Computed values

crystal; symmetry; method; remark; E_form [eV atom⁻¹]; experimental value
technetium; No. 223; r2SCAN meta-GGA; -; 0.09; -
Ca2NPSr; No. 123; DFT (PBEsol); -; -1.00; -
Co3Fe12Ni; No. 221; PET-OMat-S (machine-learned potential); -; -0.02; -
CSiTa2; No. 194; r2SCAN meta-GGA; -; -0.57; -
C2N3Ta2Ti3; No. 156; HSE06 hybrid DFT; doubtful: it includes the strain energy of another functional's geometry; -0.96; -
NiZr4; No. 139; r2SCAN meta-GGA; -; -0.12; -
C10H4F2O2Se; Pnma; optPBE-vdW; -; -0.29; -
niobium nitride; No. 225; r2SCAN meta-GGA; -; -1.11; NbN (phase not stated): formation enthalpy -246.7 kJ/mol, or -1.278 eV/atom (298 K)
B2Fe5Ti2W; No. 127; r2SCAN meta-GGA; -; -0.24; -
Ca6Tc3O14; P3; r2SCAN meta-GGA; -; -2.48; -
MgCu5; Cmmm; r2SCAN meta-GGA; -; -0.01; -
AsHf2; No. 58; r2SCAN meta-GGA; -; -0.90; -
InNbSn; No. 180; r2SCAN meta-GGA; -; -0.06; -
silver orthoperiodate; No. 167; B3LYP; -; -0.17; -
FeLaRu; No. 74; r2SCAN meta-GGA; -; -0.05; -
As3BaZn3; No. 223; r2SCAN meta-GGA; -; -0.60; -
Rb2BeGeTe2Se2; C2/c; r2SCAN+rVV10; -; -0.82; -
calcium orthogermanate; No. 40; r2SCAN meta-GGA; -; -2.72; -
CaCu2GeSi; No. 107; DFT-LDA; -; -0.45; -
CHf3N2; No. 189; HSE06 hybrid DFT; doubtful: it includes the strain energy of another functional's geometry; -0.98; -
Cl4KTl2; No. 12; r2SCAN+rVV10; -; -1.41; -
CoO6PtSb; No. 163; r2SCAN+U; -; -1.13; -
AgLuS3Sr; No. 63; r2SCAN meta-GGA; -; -1.83; -
BaGe2Sr2Zn2; No. 166; r2SCAN+rVV10; -; -0.53; -
N3Sc4Tl; No. 194; r2SCAN meta-GGA; -; -1.74; -
N4SrTa2; No. 63; r2SCAN meta-GGA; -; -1.31; -
In4Mg; No. 5; r2SCAN meta-GGA; -; -0.03; -
Au2CuZn; P4/mmm; r2SCAN meta-GGA; -; -0.14; -
CrRh6Ti; No. 123; r2SCAN meta-GGA; -; -0.40; -
ZrTiPdPtSi2; I212121; DFT-LDA; -; -0.89; -
Fe9Rh7; Pm-3m; r2SCAN meta-GGA; -; -0.23; -
N5Ti2V3; No. 12; r2SCAN meta-GGA; -; -1.55; -